compound & space group & theory & spin splitting between the valence band edges [eV] & fully spin-polarised energy range at the bottom of the conduction band [eV] \\
\hline
triclinic Li$_2$Mn$_5$(PO$_4$)$_4$ & P-1, no. 2 & r2SCAN+U & 0.08 & 0.12 \\
triclinic C$_{10}$H$_{11}$Br$_3$N$_4$NiO & P-1, no. 2 & r2SCAN+rVV10 & 0.40 & 0.01 \\
triclinic Mn$_3$V$_2$Si$_3$O$_{12}$ & P-1, no. 2 & r2SCAN+U & 2.36 & 1.28 \\
KPuF6 & P-31c & r2SCAN+U & 1.04 & 0.35 \\
monoclinic CrWO$_4$ & Pc, no. 7 & r2SCAN+U & 2.55 & 0.71 \\
tetragonal Gd$_2$Mo$_2$O$_7$ & I4$_1$/a, no. 88 & r2SCAN+U & 2.10 & 1.30 \\
rhombohedral AlCrV$_2$O$_6$ & R3, no. 146 & r2SCAN+U & 1.24 & 1.20 \\
GdTiO3 & Pnma & r2SCAN+U & 3.08 & 0.56 \\
monoclinic K$_3$GdP$_2$S$_8$ & P2$_1$, no. 4 & r2SCAN+rVV10 & 0.04 & 0.13 \\
Y2CoMnO6 & P21/c & r2SCAN+U & 0.02 & 0.88 \\
MnTa2F12 & P-1 & r2SCAN+U+rVV10 & 2.81 & 0.04 \\
triclinic Sb$_5$(PO$_4$)$_6$ & P1, no. 1 & r2SCAN & 0.91 & 1.76 \\
monoclinic Na$_2$AgCrCl$_6$ & P2$_1$/c, no. 14 & r2SCAN+U & 0.02 & 1.21 \\
C8H16MnN6O8 & P21/c & r2SCAN+rVV10 & 0.88 & 0.33 \\
monoclinic NaMgPdCl$_6$ & C2/c, no. 15 & r2SCAN & 1.00 & 0.36 \\